Computed values

formula & symmetry & method & unit cell volume [Å³] & number of formula units Z \\
\hline
AuPdNb$_{6}$ & Pm$\bar{3}$ & r²SCAN & 140.3 & 1 \\